First-principles data

- Cu₁₆Si₈PoSe₁₆S₇ (space group Pm): r²SCANh unit cell volume (Z = 1) 958.1 Å³
- NdRh₃Si₂ (space group Imma): r2SCAN meta-GGA unit cell volume (Z = 4) 387.4 Å³, volume per atom 16.14 Å³
- Y3C (space group Immm): PET-OMat-S (machine-learned potential) unit cell volume (Z = 2) 203.8 Å³, volume per atom 25.48 Å³
- MgCdAl₂In₂S₈ (space group Imm2): PET-OMAD-S (machine-learned potential) unit cell volume 579.5 Å³, number of formula units Z 2
- Li₂Ni₁₂P₇ (space group P-6): r2SCAN meta-GGA unit cell volume (21 atoms) 243.0 Å³, volume per atom 11.57 Å³
- MgSiB₄ (space group Pmmm): r2SCAN meta-GGA unit cell volume 53.58 Å³, number of formula units Z 1
- Pd₃P (space group I-4): r2SCAN meta-GGA unit cell volume 458.2 Å³, number of formula units Z 8
- InW₃O₆ (space group P-1): r2SCAN meta-GGA unit cell volume (Z = 2) 296.6 Å³, volume per atom 14.83 Å³
- CuTa₂O₆ (space group P-1): PET-OMat-S (machine-learned potential) (remark: doubtful: the cells may differ in a second way, such as a distortion that only some of them made, so their differences needn't come from the stated change) unit cell volume 115.8 Å³, number of formula units Z 1
- TiVO3 (space group R3c): HSE06 hybrid DFT unit cell volume (hexagonal axes) 308.4 Å³, number of atoms in the cell 30
- MgB₇ (space group Amm2): r2SCAN meta-GGA unit cell volume 263.7 Å³, number of formula units Z 4, volume per atom 8.240 Å³
- Mo3TaS7Te (space group Pm): rev-vdW-DF2 unit cell volume (12 atoms) 229.6 Å³
- ordered In₀.₅Ga₀.₅Se (space group P6₃mc): PBE+D3(BJ) unit cell volume (8 atoms) 215.3 Å³
- CdGeAs₂ (space group Fdd2): MS-PBEl unit cell volume (Z = 8) 821.8 Å³, volume per atom 25.68 Å³
- Sr₃ZrTi₂O₉ (space group Cmmm): rigid-ion Morse (force field) unit cell volume 385.6 Å³, number of atoms in the cell 30, volume per atom 12.85 Å³
- CaZnLaAg (space group P4mm): DFT (PBEsol) unit cell volume 99.34 Å³, number of formula units Z 1